[DFT (r2SCAN)] ScAgSn [F-43m, cubic]: states at the Fermi level per eV per atom of its element (Sc 3d) = 0.27, states at the Fermi level per eV per atom of its element (Ag 4d) = 0.013, states at the Fermi level per eV per atom of its element (Sn 5s) = 0.001, states at the Fermi level per eV per atom of its element (Sn 5p) = 0.057